Calculations on IrCoW (Imm2, #44) with r2SCAN yield a unit cell volume of 81.67 Å³, a number of formula units Z of 2 and a volume per atom of 13.61 Å³.
With r²SCAN+U, we obtain for VFeCoO4 (Pm, #6) a volume of the unit cell of 297.9 Å³ and a number of formula units Z of 4.
With optB86b-vdW, we obtain for TlSbO3 (R-3, #148) a cell volume (hexagonal axes, 30 atoms) of 534.9 Å³.
Calculations on InZnLi (P-6m2, #187) with PBEsol yield a volume of the unit cell (3 atoms) of 55.50 Å³.
Calculations on Mg2ScKF8 (Cm, #8) with PET-MAD-S 1.6 (machine-learned potential) yield a cell volume (Z = 2) of 305.4 Å³.
Calculations on orthorhombic Mo3Cr2O12 with r²SCAN+U yield a conventional cell volume (Z = 4) of 1091 Å³ and a volume per atom of 16.05 Å³.
With optB88-vdW, we obtain for W2SSe3 (P21/m, #11) a unit-cell volume of 250.0 Å³, a number of atoms in the cell of 12 and a volume per atom of 20.83 Å³.
With r²SCAN+rVV10, we obtain for Tm2GeTe4 (P2/c, #13) a cell volume V (56 atoms) of 1749 Å³ and a volume per atom of 31.23 Å³.
With PET-MAD-S 1.6 (machine-learned potential), we obtain for TaOsP (P-62m) a unit-cell volume of 129.4 Å³ and a number of formula units Z of 3.
Calculations on ThSbTe (P4/nmm, #129) with PBE yield a unit cell volume (Z = 2) of 181.0 Å³.
Calculations on TlLi2PO4 (I-42m, #121) with SevenNet-0 (machine-learned potential) yield a unit cell volume of 209.0 Å³ and a number of formula units Z of 2.
Calculations on HfZrTi2C2N2 (C2/m) with HSE06 yield a unit cell volume of 351.9 Å³, a number of formula units Z of 4 and a volume per atom of 11.00 Å³.
With HSE06, we obtain for Ga2Si2O7 (C2/c, #15) a volume of the unit cell of 489.3 Å³ and a number of atoms in the cell of 44.
With PET-OMat-S (machine-learned potential), we obtain for vacancy-ordered double perovskite Cs2TeBr6 a conventional cell volume (Z = 4) of 1467 Å³.
Calculations on GaTi2O (P63/mmc, #194) with HSE06 yield a volume of the conventional unit cell of 100.6 Å³ and a number of atoms in the cell of 8.
With r²SCAN+rVV10, we obtain for TlGaSSe (C2/m) a cell volume (Z = 4) of 393.6 Å³.